Computed values

## ordered SrAl$_{0.25}$In$_{0.75}$Sn (No. 156)
PBEsol results
unit cell volume: 356.4 Å³
number of atoms in the cell: 12

## InAl$_{2}$As$_{2}$P (No. 156)
SevenNet-0 (machine-learned potential) results
unit cell volume: 146.4 Å³
number of atoms in the cell: 6